First-principles data

1. Fe₂MnNi₆Si₃O₁₆ (R3m, #160): DFT-HSE06 computed smallest direct band-gap energy E_g,dir 3.00 eV
2. Cu₂MgSiS₂TeSe (Cc, #9): DFT-PBEsol N(E) within ~0.4 eV of E_F 0.380 states/eV per atom, E − E(Cm order, 67% unlike pairs) 121.4 meV per atom
3. GaSiAsS (P3m1, #156): r2SCAN with spin–orbit coupling spin-splitting energy ΔE (VB) 0.00 meV, energy separation of the spin-split conduction bands 1 meV, coefficient α of the linear-in-k spin splitting in the conduction band 0.07 eV Å
4. Ba5Cd2Sb4O2 (C2/m): HSE06 with spin–orbit coupling Seebeck coefficient along the maximum-conductivity direction at zero doping and T = 300 K -62 μV/K, Seebeck coefficient along the maximum-conductivity direction at zero doping and T = 600 K -123 μV/K, Seebeck coefficient along the maximum-conductivity direction at zero doping and T = 900 K -132 μV/K, Seebeck coeff. (intrinsic, 2nd most conductive direction, 300 K) 306 μV/K, Seebeck coeff. (intrinsic, 2nd most conductive direction, 600 K) -336 μV/K, Seebeck coeff. (intrinsic, 2nd most conductive direction, 900 K) -257 μV/K